Computed values

formula	space group	system	method	remark	result
terbium iridium germanide (TbIrGe)	Pnma, orthorhombic	-	r2SCAN meta-GGA	-	mean net atomic charge of Tb from Bader analysis 1.59 e; mean net atomic charge of Ir from Bader analysis -1.38 e; mean net atomic charge of Ge from Bader analysis -0.21 e
RbIn3Cr2O8(OH)6	R-3m, rhombohedral	free holes	r²SCAN + spin-orbit coupling	-	absolute Seebeck coefficient S(T = 900 K) at doping level N = 1e+18 cm⁻³ 717 uV/K; absolute Seebeck coefficient S(T = 900 K) at doping level N = 1e+19 cm⁻³ 519 uV/K; absolute Seebeck coefficient S(T = 900 K) at doping level N = 1e+20 cm⁻³ 323 uV/K; absolute Seebeck coefficient S(T = 900 K) at doping level N = 1e+21 cm⁻³ 142 uV/K
Ti2SiAs3	P-4m2, tetragonal	-	r2SCAN meta-GGA	-	interband part of Im ε(ω) at a photon energy of 3 eV 23; interband part of Im ε(ω) at a photon energy of 5 eV 14
a-Ta0.27Te0.73O2.13	-	-	r²SCAN+rVV10	a learned potential made the glass	high-frequency relative permittivity (ε∞) 4.51; total static dielectric constant 26.9